{"formula": "Ni2 Y1 Zn9", "sg": "I41/amd, No. 141", "xc": "DFT-r2SCAN", "unit cell volume (Z = 4) [Å³]": 693.6, "volume per atom [Å³]": 14.45}
{"formula": "AlOCl", "sg": "I4/m", "xc": "DFT-r2SCAN", "volume of the conventional unit cell [Å³]": 376.6, "number of atoms in the cell": 24}
{"formula": "Bi1 Lu2 N1", "sg": "P4/nmm, No. 129", "xc": "DFT-r2SCAN", "unit cell volume [Å³]": 175.0, "number of atoms in the cell": 8, "volume per atom [Å³]": 21.88}
{"formula": "Ag4 As1 Bi1 K2", "sg": "Pmm2, No. 25", "xc": "DFT-r2SCAN", "cell volume (8 atoms) [Å³]": 223.9}
{"formula": "rhombohedral bismuth", "xc": "DFT (LDA)", "volume of the unit cell (hexagonal axes) [Å³]": 200.5, "number of atoms in the cell": 6, "volume per atom [Å³]": 33.42}
{"formula": "BST50", "sg": "I4mm, No. 107", "xc": "rigid-ion Morse (force field)", "remark": "doubtful", "unit cell volume [Å³]": 249.2, "number of atoms in the cell": 20, "volume per atom [Å³]": 12.46}
{"formula": "Mg1 N5 Ti4", "sg": "I4/m, No. 87", "xc": "DFT-r2SCAN", "unit-cell volume (20 atoms) [Å³]": 189.8, "volume per atom [Å³]": 9.490}
{"formula": "Cs1 Ga2 Sb1 Se2", "sg": "P-4m2, No. 115", "xc": "r²SCAN+rVV10", "unit cell volume (6 atoms) [Å³]": 176.2}
{"formula": "Ni3 Rh1 Tb4", "sg": "Pmm2, No. 25", "xc": "DFT-r2SCAN", "unit cell volume (Z = 1) [Å³]": 161.4}
{"formula": "SnGe4", "sg": "R3m", "xc": "GFN1-xTB (tight binding)", "unit cell volume (hexagonal axes, 30 atoms) [Å³]": 776.1, "volume per atom [Å³]": 25.87}
{"formula": "Ba3 Mg4 O7", "sg": "Immm, No. 71", "xc": "MACE-MPA-0 (machine-learned potential)", "remark": "doubtful: it relaxed to a cell whose proportions differ from the given one's by over 8%", "unit cell volume [Å³]": 531.6, "number of atoms in the cell": 28}
{"formula": "Ni1 Rh1 V2", "sg": "Cmcm, No. 63", "xc": "DFT-r2SCAN", "cell volume V [Å³]": 202.4, "number of atoms in the cell": 16}
{"formula": "Li1 Lu1 S1 Se1", "sg": "R-3m, No. 166", "xc": "DFT-PBEsol", "volume of the conventional unit cell (hexagonal axes) [Å³]": 495.4, "number of atoms in the cell": 24}
{"formula": "NaLiTe", "sg": "P4/nmm", "xc": "PET-OMAD-S (machine-learned potential)", "unit cell volume (6 atoms) [Å³]": 146.6, "volume per atom [Å³]": 24.44}
{"formula": "Bi2Ti2O7", "sg": "P212121", "xc": "r²SCAN+rVV10", "cell volume [Å³]": 564.1, "number of formula units Z": 4}
{"formula": "Au2 Br3 Cs1", "sg": "Cmcm, No. 63", "xc": "DFT-PBEsol", "unit cell volume (24 atoms) [Å³]": 768.1}
{"formula": "Cu3 Mn1 Na1 O6 Te1", "sg": "C2, No. 5", "xc": "r²SCAN+U", "conventional cell volume (Z = 2) [Å³]": 313.9}
{"formula": "Co1 Ni1", "sg": "P4/nmm, No. 129", "xc": "DFT-r2SCAN", "cell volume V (Z = 2) [Å³]": 42.50, "volume per atom [Å³]": 10.62}
{"formula": "BAl2P2As", "sg": "Imm2", "xc": "CHGNet 0.3.0 (machine-learned potential)", "cell volume [Å³]": 220.6, "number of formula units Z": 2}
{"formula": "HfVCN", "sg": "P3m1", "xc": "rev-vdW-DF2", "unit cell volume (Z = 1) [Å³]": 41.02}
{"formula": "Gd2 Pd1 Ru1", "sg": "Amm2, No. 38", "xc": "DFT-r2SCAN", "cell volume [Å³]": 173.4, "number of formula units Z": 2}
{"formula": "C1 N2 Ti2 V1", "sg": "P3m1, No. 156", "xc": "PET-MAD-S 1.6 (machine-learned potential)", "unit-cell volume [Å³]": 56.52, "number of atoms in the cell": 6}
{"formula": "Nb3Ir3Ge2Si", "sg": "P-62m", "xc": "DFT-r2SCAN", "unit cell volume [Å³]": 138.0, "number of formula units Z": 1}
{"formula": "Cd1 Mg1 O3 Zn1", "sg": "P3m1, No. 156", "xc": "DFT-r2SCAN", "volume of the unit cell (6 atoms) [Å³]": 79.56}